Simulation summary

At the r2SCAN level, Sr2PdPtN2 in Pmmm shows an elastic constant C44 of 33.7 GPa, an elastic constant C55 of 32.7 GPa and an elastic constant C66 of 25.3 GPa.
According to r2SCAN, SrRuSn2 in P21/m has an elastic constant C46 of 5.0 GPa.
At the r2SCAN level, K2Cd(N3)4 in C2/m shows an elastic constant C11 of 37.6 GPa, an elastic constant C12 of 17.7 GPa, an elastic constant C13 of 14.9 GPa, an elastic constant C22 of 40.5 GPa, an elastic constant C23 of 14.3 GPa and an elastic constant C33 of 19.3 GPa.
At the r2SCAN level, MoRu2 in C2/m shows an elastic constant C44 of 134 GPa, an elastic constant C55 of 152 GPa, an elastic constant C66 of 129 GPa, an elastic constant C15 of 0.6 GPa, an elastic constant C25 of 23.8 GPa and an elastic constant C35 of -3.9 GPa.